Compound, Symmetry, Functional, Remark, Result
Sc2CuN, P4/mmm, r2SCAN, -, net magnetisation per formula unit 0.00 μB
Co2Mn3O8, Pmn21, r²SCAN+U, -, total spin moment 3.00 μB/formula unit
CsTiTe2, C2/c, HSE06, -, net magnetic moment 1.0 μB per formula unit
Sc3PtBe3Si2, P-62m, r2SCAN, -, total spin moment 0.00 μB/formula unit
Li2CrNiO4, Imma, PBE+U, -, magnetic moment per formula unit 4.0 μB
Cs2ZnTiSe4, I-4, r²SCAN+rVV10, -, magnetic moment 0.00 μB per formula unit
Mn3Pd2Zn, C2/m, r2SCAN, -, net magnetic moment 0.00 μB/formula unit
LaFe2Ga9, P6/mmm, r2SCAN, -, magnetic moment 0.00 μB per formula unit
CsUCuSe3, Cmcm, HSE06, -, magnetic moment 2.00 μB per formula unit
Ta4Fe5Ge, P4/mmm, MS-B86bl, another spin order may be lower, total magnetic moment 4.30 μB per formula unit
InV5O8, C2/m, r2SCAN, -, net moment 0.00 μB/formula unit
Ni5Ir, P-62m, r2SCAN, -, magnetic moment 4.63 μB per formula unit